Simulation summary

* CuGaTe2 (space group Pm), -1.6% biaxial strain in the (001) plane: r2SCAN+D3(BJ) distance from Ga to its farthest first-shell neighbor 2.703 angstrom, ε⊥ (normal to the (001) plane) 1.707 %